Simulation summary

YB12/AlN(000-1) interface / DFT-r2SCAN / specific interface energy γ_i 1.95 J m⁻²
HfSi2/Si(110) interface, with Sb segregation / DFT-r2SCAN / specific interface energy γ_i 1.25 J m⁻²
PtSi/Si(100) interface, with Y segregation / DFT-r2SCAN / specific interface energy γ_i 0.25 J m⁻²
Nb/Si(111) interface / DFT-r2SCAN / specific interface energy γ_i -0.259 J m⁻²
ScAl3/Si(110) interface / DFT-r2SCAN / specific interface energy γ_i 0.74 J m⁻²
TaGe2 on In2AsP(001) / DFT-r2SCAN / specific interface energy γ_i 1.05 J m⁻²
TiAl/AlAs(110) interface / DFT-r2SCAN / specific interface energy γ_i 0.257 J m⁻²
Zr3Cu4Si2/CdSe(000-1) interface / DFT-r2SCAN / specific interface energy γ_i -0.26 J m⁻²
Ti/BeTe(001) interface / DFT-r2SCAN / specific interface energy γ_i 0.0443 J m⁻²
RuO2/β-Ga2O3(-201) interface / DFT-r2SCAN / specific interface energy γ_i 1.40 J m⁻²
PdCu/Si(111) interface / DFT-r2SCAN / specific interface energy γ_i -0.88 J m⁻²
ReSi/Si(100) interface, with Mg segregation / DFT-r2SCAN / specific interface energy γ_i 1.35 J m⁻²
LaPd5 on InAlAs2(001) / DFT-r2SCAN / specific interface energy γ_i -0.10 J m⁻²
Hf5Si3/Si(110) interface, with Ba segregation / DFT-r2SCAN / specific interface energy γ_i 0.93 J m⁻²
VAu2/diamond(111) interface / DFT-r2SCAN / specific interface energy γ_i 2.60 J m⁻²
Au on GaSb(001) / DFT-r2SCAN / specific interface energy γ_i 0.48 J m⁻²